DFT results

According to DFT (r2SCAN), the (20-1) surface of CoCr2Se4 in C2/m (ending in Se over Cr, from the bulk band edges) has a CBM depth below vacuum of 5.0 eV.
At the hybrid DFT (HSE06) level, verneite (Al2Ca3Na2F14) shows a calculated energy band gap of 9.6 eV.